We ran r2SCAN on BaGaGdO7Zn3 [P63mc, hexagonal] and found that its elastic constant (C11) is 200 GPa, its elastic constant (C12) is 107 GPa, its elastic constant (C13) is 91.0 GPa, its elastic constant (C33) is 172 GPa and its elastic constant (C44) is 38.4 GPa.

We ran r²SCAN+rVV10 on MgH2P2O6·4H2O [P-1, triclinic] and found that its elastic constant (C45) is -3.7 GPa, its elastic constant (C46) is -3.2 GPa and its elastic constant (C56) is 3.9 GPa.

We ran r2SCAN on Ba2PdSr8 [P-1, triclinic] and found that its elastic constant (C24) is -0.1 GPa, its elastic constant (C25) is 0.1 GPa, its elastic constant (C26) is 0.6 GPa, its elastic constant (C34) is 0.0 GPa, its elastic constant (C35) is 0.3 GPa and its elastic constant (C36) is 2.7 GPa.

We ran r²SCAN+rVV10 on C10H7BrClNO [P-1, triclinic] and found that its elastic constant (C11) is 17.6 GPa, its elastic constant (C12) is 8.2 GPa, its elastic constant (C13) is 8.8 GPa, its elastic constant (C22) is 17.3 GPa, its elastic constant (C23) is 5.9 GPa and its elastic constant (C33) is 30.9 GPa.

We ran r²SCAN+rVV10 on La4GeBiSe2 [P2/m] and found that its elastic constant (C11) is 105 GPa, its elastic constant (C12) is 33.6 GPa, its elastic constant (C13) is 45.9 GPa, its elastic constant (C22) is 111 GPa, its elastic constant (C23) is 48.5 GPa and its elastic constant (C33) is 98.0 GPa.

We ran r2SCAN on Ag2In3 [P-3m1, trigonal] (remark: elastically unstable) and found that its elastic constant (C11) is 76.9 GPa, its elastic constant (C12) is 61.5 GPa, its elastic constant (C13) is 45.4 GPa, its elastic constant (C33) is 68.7 GPa, its elastic constant (C44) is 6.3 GPa and its elastic constant (C14) is -8.4 GPa.

We ran r2SCAN on GaTi4S8 [F-43m] and found that its elastic constant (C11) is 113 GPa, its elastic constant (C12) is 48.4 GPa and its elastic constant (C44) is 43.5 GPa.

We ran r2SCAN on Ti3Mn2Rh [P4/mmm] and found that its elastic constant (C11) is 299 GPa, its elastic constant (C12) is 103 GPa, its elastic constant (C13) is 81.2 GPa, its elastic constant (C33) is 325 GPa, its elastic constant (C44) is 43.8 GPa and its elastic constant (C66) is 59.1 GPa.

We ran r²SCAN+rVV10 on S8Sn3Te [R-3m, rhombohedral] and found that its elastic constant (C11) is 119 GPa, its elastic constant (C12) is 36.1 GPa, its elastic constant (C13) is 11.3 GPa, its elastic constant (C33) is 28.8 GPa, its elastic constant (C44) is 8.8 GPa and its elastic constant (C14) is 3.4 GPa.

We ran r2SCAN on C3Na2O2 [C2/c, monoclinic] and found that its elastic constant (C44) is 11.2 GPa, its elastic constant (C55) is 14.9 GPa, its elastic constant (C66) is 15.0 GPa, its elastic constant (C15) is 8.0 GPa, its elastic constant (C25) is 3.5 GPa and its elastic constant (C35) is 1.4 GPa.

When InPt2Tb [P63/mmc, hexagonal] is calculated with r2SCAN, the elastic constant (C11) is 198 GPa, the elastic constant (C12) is 132 GPa, the elastic constant (C13) is 96.4 GPa, the elastic constant (C33) is 183 GPa and the elastic constant (C44) is 46.8 GPa.

When ZrBi [P213] is calculated with r2SCAN, the elastic constant (C11) is 184 GPa, the elastic constant (C12) is 53.9 GPa and the elastic constant (C44) is 40.3 GPa.

We ran r2SCAN on C14 Laves phase CaCd2 and found that its elastic constant (C11) is 85.1 GPa, its elastic constant (C12) is 28.7 GPa, its elastic constant (C13) is 24.6 GPa, its elastic constant (C33) is 93.6 GPa and its elastic constant (C44) is 24.9 GPa.

When AlSe3Y [Pm, monoclinic] is calculated with r²SCAN+rVV10 and r²SCAN, the elastic constant (C44) is 19.6 GPa, the elastic constant (C55) is 13.4 GPa, the elastic constant (C66) is 12.2 GPa, the elastic constant (C15) is 4.2 GPa, the elastic constant (C25) is -0.1 GPa and the elastic constant (C35) is 4.4 GPa.

We ran r2SCAN on ordered Ta0.1875Nb0.8125 [Amm2, orthorhombic] and found that its elastic constant (C44) is 59.0 GPa, its elastic constant (C55) is 21.6 GPa and its elastic constant (C66) is 21.2 GPa.

We ran r2SCAN on La3AuO6 [P2/m] and found that its elastic constant (C46) is -7.3 GPa.